Crystal & Symmetry & Functional & Remark & Result \\
\hline
Ho2OsAl3 & P6_3/mmc, no. 194 & r²SCAN & - & volume of the unit cell (12 atoms) 224.9 Å³ \\
MoO3-II & - & r2SCAN+D4 & - & cell volume V (8 atoms) 100.5 Å³ \\
InZrF5 & Imm2, no. 44 & PBEsol & - & cell volume V 298.1 Å³; number of formula units Z 2; volume per atom 21.29 Å³ \\
C8H9N3 & P2_1/c, no. 14 & r2SCAN+rVV10 & - & conventional cell volume 701.6 Å³; number of formula units Z 4 \\
Bi4Sb2O9 & Aem2, no. 39 & r2SCAN+rVV10 & - & unit-cell volume (60 atoms) 990.0 Å³; volume per atom 16.50 Å³ \\
CaAc2ZrTe6 & P2_1/c, no. 14 & r2SCAN+rVV10 & - & unit cell volume 694.2 Å³; number of atoms in the cell 20; volume per atom 34.71 Å³ \\
MoVC2 & P-3m1, no. 164 & PET-OMat-S (machine-learned potential) & - & conventional cell volume 39.72 Å³; number of atoms in the cell 4 \\
GaAl2BAs4 & Pmm2, no. 25 & PBEsol & - & unit-cell volume (Z = 1) 162.0 Å³; volume per atom 20.25 Å³ \\
SrBi2Sc2O7 & R32, no. 155 & MS-PBEl & - & volume of the unit cell (hexagonal axes) 718.9 Å³; number of formula units Z 3 \\
RuIrCo & P3m1, no. 156 & LDA & - & cell volume 37.51 Å³; number of atoms in the cell 3 \\
Ti2AlN & P63/mmc & PBEsol & - & volume of the unit cell (Z = 2) 102.9 Å³ \\
Y2MgIr2 & C2/c, no. 15 & r²SCAN & - & volume of the conventional unit cell (Z = 4) 424.6 Å³ \\
K2CaH3F & Immm, no. 71 & PBEsol+D4 & - & unit cell volume 261.6 Å³; number of atoms in the cell 14 \\
PbZnTe2 & P3m1, no. 156 & HSE06+D3 & - & conventional cell volume 280.5 Å³; number of atoms in the cell 8 \\
RbAgInBr6 & C2 & r2SCAN+rVV10 & - & cell volume 624.1 Å³; number of formula units Z 2 \\
wurtzite ZnO & - & r²SCAN & - & cell volume (4 atoms) 47.44 Å³; volume per atom 11.86 Å³ \\
CuTiP2 & P4/nmm, no. 129 & MACE-MPA-0 (machine-learned potential) & - & cell volume V 104.9 Å³; number of atoms in the cell 8; volume per atom 13.11 Å³ \\
Ga3AlSb4 & Amm2, no. 38 & PET-OMAD-S (machine-learned potential) & - & unit cell volume (16 atoms) 458.8 Å³; volume per atom 28.67 Å³ \\
C16H8Br2P2O2 & P2_1/c, no. 14 & rVV10 & doubtful: the cells may differ in a second way, such as a distortion that only some of them made, so their differences needn't come from the stated change & unit cell volume 707.4 Å³; number of atoms in the cell 60 \\
CoC & R-3m, no. 166 & r2SCAN+rVV10 & - & volume of the conventional unit cell (hexagonal axes) 247.4 Å³; number of formula units Z 12 \\
Pt4Ni2Ge3 & Amm2, no. 38 & PET-OMat-S (machine-learned potential) & - & cell volume 269.1 Å³; number of formula units Z 2 \\
CuHgSBr & Pbam & r²SCAN & - & conventional cell volume 759.7 Å³; number of formula units Z 8; volume per atom 23.74 Å³ \\
Pb3SSe2 & Immm & PET-MAD-S 1.6 (machine-learned potential) & - & unit cell volume (Z = 2) 343.6 Å³ \\
TiNbO4 & Cmmm, no. 65 & PBE & - & unit cell volume 136.2 Å³; number of formula units Z 2; volume per atom 11.35 Å³ \\
Co2PdNiAs2 & P-62m, no. 189 & PET-OMat-S (machine-learned potential) & - & cell volume V (18 atoms) 236.8 Å³ \\
MnZrO3 & R-3, no. 148 & r²SCAN & - & volume of the conventional unit cell (hexagonal axes, Z = 6) 366.6 Å³ \\
SiGe & C2, no. 5 & PBEsol & - & volume of the unit cell 428.8 Å³; number of atoms in the cell 20 \\
SnOF2 & Pnma, no. 62 & r2SCAN+rVV10 & - & unit-cell volume (16 atoms) 220.5 Å³ \\
2H-SnS2 & P-3m1 & LDA & - & conventional cell volume (Z = 1) 64.78 Å³; volume per atom 21.59 Å³ \\
Cu8Ag3 & C2/m, no. 12 & PBEsol & - & volume of the unit cell (Z = 2) 282.9 Å³ \\
PTaC2 & P6_3mc, no. 186 & LDA & - & conventional cell volume (Z = 2) 90.71 Å³ \\
WNbC2 & R-3m, no. 166 & PBE & - & unit cell volume (hexagonal axes) 130.2 Å³; number of atoms in the cell 12 \\